[vdW-DF2] Cu8Fe (I4/mmm) (remark: not the ground state): net moment = 2.43 μB/formula unit
[DFT-r2SCAN] Pd4MnW (P4/mmm) (remark: not the ground state): net moment = 4.68 μB/formula unit
[DFT-r2SCAN] B2 ZnZr: net moment = 0.00 μB/formula unit
[r²SCAN+U+rVV10] Co3TeO8 (R-3m): net moment = 1.00 μB/formula unit
[DFT-r2SCAN] InOsRe2Ta2 (P-3m1): net moment = 0.00 μB/formula unit
[rev-vdW-DF2] AlSbB2O6 (C2): net moment = 0.00 μB/formula unit
[r²SCAN+rVV10] NiO12S2 (P-1): net moment = 0.00 μB/formula unit
[r²SCAN-L] Al3Cr (I4/mmm): net moment = 0.00 μB/formula unit